Calculated properties

Calculations on In5PtNa in P4/mmm, No. 123 with r²SCAN yield a CIELAB lightness of 90, a CIELAB a* of -3, a CIE b* of 6 and a C* value in CIELAB color space of 6.
With r²SCAN, we obtain for FeRhAu2 in P4mm a CIELAB lightness of 83, a CIELAB a* of 1, a CIE b* of 1 and a C* value in CIELAB color space of 1.